With r2SCAN shifted to the HSE06 gap, we obtain for RbAl2F7 (P2/m) a direct optical absorption onset E_onset at 1 μm⁻¹ of 9.60 eV, a computed blueshift of the absorption onset from the bandgap of 0.38 eV, a direct optical absorption onset E_onset at 10 μm⁻¹ of 10.72 eV, an absorption coefficient at 589 nm from direct transitions of 0.00 per μm and an ideal solar cell efficiency for a 0.5 μm thick absorber with direct absorption only of 0.0 %.